Simulation summary

Ca2Ag15In2 in R-3m, No. 166; DFT (r2SCAN); plasma frequency 4.99 eV; RMS Fermi velocity 7.32 ×10⁵ m/s; ρλ 15.4 ×10⁻¹⁶ Ω m²; minimum plasma frequency 4.82 eV; ωp,max 5.07 eV; figure of merit ρλ along the optimal transport axis 15.0 ×10⁻¹⁶ Ω m²
LaPtGe in I41md; DFT (r2SCAN); plasma frequency 3.04 eV; RMS Fermi velocity 3.76 ×10⁵ m/s; ρλ 22.2 ×10⁻¹⁶ Ω m²; minimum plasma frequency 2.65 eV; ωp,max 3.22 eV; figure of merit ρλ along the optimal transport axis 19.9 ×10⁻¹⁶ Ω m²
Ti2Ni4Ga3 in C2/m, No. 12; DFT (r2SCAN); plasma frequency 2.57 eV; RMS Fermi velocity 2.38 ×10⁵ m/s; ρλ 19.7 ×10⁻¹⁶ Ω m²; minimum plasma frequency 2.49 eV; ωp,max 2.64 eV; figure of merit ρλ along the optimal transport axis 18.1 ×10⁻¹⁶ Ω m²
Ni3Ir2Pt2 in C2/m, No. 12; DFT (r2SCAN); plasma frequency 4.61 eV; RMS Fermi velocity 3.12 ×10⁵ m/s; ρλ 8.22 ×10⁻¹⁶ Ω m²; minimum plasma frequency 4.14 eV; ωp,max 4.97 eV; figure of merit ρλ along the optimal transport axis 7.04 ×10⁻¹⁶ Ω m²
MoPd2Zn in P4/mmm, No. 123; DFT (r2SCAN); plasma frequency 3.67 eV; RMS Fermi velocity 4.66 ×10⁵ m/s; ρλ 19.5 ×10⁻¹⁶ Ω m²; minimum plasma frequency 3.58 eV; ωp,max 3.71 eV; figure of merit ρλ along the optimal transport axis 17.6 ×10⁻¹⁶ Ω m²
Mg5TiPt6 in Immm, No. 71; DFT (r2SCAN); plasma frequency 4.75 eV; RMS Fermi velocity 6.95 ×10⁵ m/s; ρλ 15.9 ×10⁻¹⁶ Ω m²; minimum plasma frequency 2.81 eV; ωp,max 6.73 eV; figure of merit ρλ along the optimal transport axis 8.18 ×10⁻¹⁶ Ω m²
YRuZn2 in Pnma, No. 62; DFT (r2SCAN); plasma frequency 2.90 eV; RMS Fermi velocity 3.29 ×10⁵ m/s; ρλ 20.3 ×10⁻¹⁶ Ω m²; minimum plasma frequency 2.17 eV; ωp,max 3.58 eV; figure of merit ρλ along the optimal transport axis 13.2 ×10⁻¹⁶ Ω m²
ZrZnAl4 in Cmmm, No. 65; DFT (r2SCAN); plasma frequency 4.36 eV; RMS Fermi velocity 5.41 ×10⁵ m/s; ρλ 15.2 ×10⁻¹⁶ Ω m²; minimum plasma frequency 3.50 eV; ωp,max 5.17 eV; figure of merit ρλ along the optimal transport axis 11.7 ×10⁻¹⁶ Ω m²